DFT results

Crystal & Symmetry & System & Functional & Surface ionization energy [eV] \\
\hline
rhombohedral SbI3(10-14) slab & - & half a layer of I termination above SbI2, from the bulk band edges & r2SCAN+rVV10 & 6.1 \\
MgCd2Se2S & Cmc21 & (110) surface, ending in CdSe over CdSe, from the bulk band edges & r2SCAN+rVV10 & 6.4 \\
SrZnSbF(100) slab & P4/nmm, tetragonal & SrZnSbF termination above SrZnSbF, from the bulk band edges & HSE & 3.5 \\
MgB2N2(10-14) slab & R-3m, rhombohedral & - & r²SCAN & 2.3 \\
beta-Zn2V2O7(010) slab & - & Zn termination above 2 O, from the bulk band edges & HSE & 8.3 \\
Ag2CuPSe4(001) slab & I-4, tetragonal & Ag (out of AgCu) termination above 2 Se, from the bulk band edges & HSE & 5.3 \\
BiCrO4F & C2/m & (110) surface, ending in F over O, from the bulk band edges & HSE & 8.8 \\
Li2Si2O5(010) slab & Ccc2, orthorhombic & - & r²SCAN & 6.6 \\